Computed values

At the r2SCAN+U level, Ba2NiIrO6 [No. 225] (absolute temperature 600 K) shows a median MFP of heat-carrying phonons of 16 nm, a median phonon group velocity (heat-carrying modes) of 2.8 km s⁻¹ and a τ_median of heat-conducting phonons of 6.2 ps.